Computed values

Calculations on CuAuAl₄ (space group P4/mmm) with DFT-r2SCAN yield a permittivity at 633 nm (ε1) of -1.1 and a permittivity at 633 nm (ε2) of 4.9.